Computed values

La3RuSb (space group Pm-3m) by optB88-vdW => unit cell volume 160.7 Å³, number of formula units Z 1, volume per atom 32.14 Å³